Calculated properties

* Ba2 O6 Pu1 Y1 [C2/m]: HSE06 calculated minimum vertical gap between the valence and conduction bands 3.11 eV